Simulation summary

| Formula | Space group | Case | Functional | Remark | Calculated electronic band gap [eV] |
|---|---|---|---|---|---|
| monoclinic C15H17FN2O5 | P21 | - | HSE06 hybrid DFT | - | 3.69 |
| orthorhombic Al2PAsO8 | Cmmm | lattice parameters set to Al2PSbO8 values | M06-SX | - | 3.54 |
| orthorhombic IrNiO4 | Cmmm | - | r2SCAN meta-GGA | - | 0.00 |
| orthorhombic ZrHo2S5 | Pnma | - | HSE06 hybrid DFT | 4f levels left out | 2.04 |